When the bcc Mo(110)/orthorhombic YAlO3(001) interface is calculated with r2SCAN+rVV10, the minimum distance across the interface d_min is 2.06 Å and the interface dipole (ID) is 1.34 eV.
We ran r2SCAN+rVV10 on the trigonal AlPO4(0001)/palmierite-type Sr3V2O8(0001) interface and found that its minimum distance across the interface d_min is 1.77 Å.
We ran r2SCAN+rVV10 on the hexagonal PtSb(10-10)/cubic SrTiO3(100) interface and found that its minimum distance across the interface d_min is 2.08 Å and its interface dipole (ID) is 0.50 eV.
When the cubic VN(100)/hexagonal BN(0001) interface is calculated with r2SCAN+rVV10, the minimum distance across the interface d_min is 3.07 Å and the interface dipole (ID) is 0.42 eV.
When P63/mmc NiSb(10-11) on Fm-3m KF(100) is calculated with r2SCAN+rVV10, the minimum distance across the interface d_min is 2.02 Å and the interface dipole (ID) is 2.21 eV.
We ran r2SCAN+rVV10 on the fcc Co(111)/rhombohedral BaGeF6(11-20) interface and found that its minimum distance across the interface d_min is 2.45 Å and its interface dipole (ID) is 0.67 eV.
We ran r2SCAN+rVV10 on Cmce Ba2PdF6(100) on Fd-3m Si(100) and found that its minimum distance across the interface d_min is 1.63 Å.
We ran r2SCAN+rVV10 on P63/mmc Co(0001) on Pm-3m SrZrO3(100) and found that its minimum distance across the interface d_min is 1.98 Å and its interface dipole (ID) is 1.82 eV.